Calculated properties

## MgAl2SiN4 (space group I-42m), (101) surface, ending in half a plane of Mg over N
r²SCAN results
offset of occupied surface levels above the VB edge: 1.03 eV
energy of the lowest unoccupied surface state below the CBM: 0.98 eV
mean tensile surface stress (τ11 + τ22)/2: 1.2 N/m

## ZnWF6(01-12) surface (space group #148), a half-occupied layer of F termination above 2 F and ZnW
r2SCAN+U results
offset of occupied surface levels above the VB edge: 0.34 eV
mean tensile surface stress (τ11 + τ22)/2: 0.2 N/m

## Sr3(BO3)As(10-13) surface (space group #194), a half-occupied layer of As termination above SrO3
r²SCAN results
offset of occupied surface levels above the VB edge: 0.71 eV
energy of the lowest unoccupied surface state below the CBM: 1.45 eV
mean tensile surface stress (τ11 + τ22)/2: 0.0 N/m

## CaV4O9 (space group P4/n), (001) surface, ending in Ca over 4 O and 4 V
r2SCAN+U results
offset of occupied surface levels above the VB edge: 0.10 eV
energy of the lowest unoccupied surface state below the CBM: 0.31 eV
mean tensile surface stress (τ11 + τ22)/2: -0.1 N/m

## SrAgSF(001) surface (space group #129), a half-occupied layer of Ag termination above S
r²SCAN results
offset of occupied surface levels above the VB edge: 0.40 eV
mean tensile surface stress (τ11 + τ22)/2: -0.7 N/m

## C4H6O7Sr(001) surface (space group #4), H (out of HO) termination above a half-occupied layer of O, H, Sr, a half-occupied layer of O, O (out of HO) and O
r2SCAN+rVV10 results
offset of occupied surface levels above the VB edge: 0.24 eV
mean tensile surface stress (τ11 + τ22)/2: 0.1 N/m

## YAM (Y4Al2O9), (011) surface plane, O termination above O and Al
r²SCAN results
offset of occupied surface levels above the VB edge: 1.00 eV
energy of the lowest unoccupied surface state below the CBM: 0.91 eV
mean tensile surface stress (τ11 + τ22)/2: 1.2 N/m

## Cs3Co(NO2)6 (space group Fm-3), (111) surface, ending in half a plane of Cs over 3 O
r2SCAN+U results
offset of occupied surface levels above the VB edge: 0.17 eV
mean tensile surface stress (τ11 + τ22)/2: 0.1 N/m

## Ba2V2O7 (space group P-1), (010) surface, ending in O over VO
r²SCAN results
offset of occupied surface levels above the VB edge: 0.36 eV
mean tensile surface stress (τ11 + τ22)/2: 0.7 N/m

## Ca6Se5S (space group C2/m), (010) surface, ending in Ca2Se2 over Ca2SeS
r2SCAN+rVV10 results
offset of occupied surface levels above the VB edge: 0.57 eV
mean tensile surface stress (τ11 + τ22)/2: 0.7 N/m